Computed values

HfRuNiSi2 [I-4m2] by PET-OMAD-S (machine-learned potential) → lowest zone-center optical phonon frequency (negative if imaginary) 113.2 1/cm, linear CTE α_avg (300 K) 9.195 ×10⁻⁶ K⁻¹, Grüneisen parameter at room temperature 2.048, CP(T = 300 K) 110.25 J/(mol K), S_298.15 135.65 J/(mol K)